Al₂₈Co₁₅In₂Ru₁₅ [P4/mmm]
functional: DFT (r2SCAN)
cell volume V (60 atoms): 756.6 Å³

Fe₃Mn₃Sn₂ [P6̄m2]
functional: PET-OMat-S (machine-learned potential)
cell volume V (Z = 1): 113.9 Å³